Calculated properties

Compound, Symmetry, System, Method, Remark, Defect formation energy [eV]
Mo3S5Se, P3m1, "neutral antisite Mo on the S sublattice (site 3 of 5), 36 atoms per supercell, pure elements as reference", HSE06, doubtful: it includes the strain energy of another functional's geometry, 4.95